{"compound": "AlInMgTe₄", "space_group": "I4̄, no. 82", "system": "Al vacancy", "method": "r2SCAN+rVV10 with HSE06 band edges", "emission width at 300 K (electron capture at charge 0) [eV]": 0.45}
{"compound": "Li5La5Si4N12", "space_group": "P-4b2", "system": "Zr on La's site, site 2d at 0 0.5 0.5", "method": "r2SCAN with HSE06 band edges", "remark": "further charges may be stable", "emission width at 300 K (hole capture at charge 0) [eV]": 0.66}